Q: What does r²SCAN give for GeAs2O5 in Pbcn?
A: The cell volume (32 atoms) is 391.4 Å³.

Q: What does GGA-PBEsol give for SrAl4 in I4/mmm?
A: The cell volume (Z = 2) is 217.6 Å³.

Task: estimate the GGA-PBEsol result for V2Be3Zn in P63/mmc.
Answer: cell volume 124.1 Å³ and number of atoms in the cell 12

Task: estimate the GGA-PBEsol result for Al5As3Sb2 in I-4m2.
Answer: cell volume 504.9 Å³ and number of formula units Z 2

Task: estimate the r²SCAN+D3(BJ)-ATM result for HgZn3OTe3 in R3m.
Answer: cell volume (hexagonal axes, 24 atoms) 609.2 Å³ and volume per atom 25.38 Å³

Task: estimate the PET-MAD-S 1.6 (machine-learned potential) result for AgInS2 in R-3m.
Answer: cell volume (hexagonal axes) 239.4 Å³ and number of atoms in the cell 12

Q: What does rVV10 give for SnAsTe in R-3m?
A: The cell volume (hexagonal axes) is 580.3 Å³ and the number of formula units Z is 6.

Q: What does MACE-MPA-0 (machine-learned potential) give for spinel Zn2SnO4 in Fd-3m?
A: The cell volume is 670.1 Å³ and the number of formula units Z is 8.

Q: What does GGA-PBEsol give for Hf8Mo in I4/mmm?
A: The cell volume (Z = 2) is 371.8 Å³.

Q: What does SevenNet-0 (machine-learned potential) give for Mg8SSe7 in P3m1?
A: The cell volume is 424.5 Å³ and the number of formula units Z is 1.

Q: What does r²SCAN give for SmPb2Sn in P4/mmm?
A: The cell volume (Z = 1) is 113.2 Å³ and the volume per atom is 28.31 Å³.

Q: What does r²SCAN+U give for CaPrCoO4 in I4mm?
A: The cell volume is 167.3 Å³ and the number of atoms in the cell is 14.

Task: estimate the r²SCAN result for MgSc5CuNi5 in Cm.
Answer: cell volume 372.8 Å³ and number of atoms in the cell 24

Q: What does HSE06+D3 give for TePCl in P3m1?
A: The cell volume is 73.83 Å³, the number of formula units Z is 1 and the volume per atom is 24.61 Å³.

Q: What does GGA-PBEsol give for Ta3WN4 in Imm2?
A: The cell volume is 168.0 Å³ and the number of formula units Z is 2.

Q: What does r²SCANh give for Bi12Sc11AlO48 in C2?
A: The cell volume is 1774 Å³, the number of formula units Z is 2 and the volume per atom is 12.32 Å³.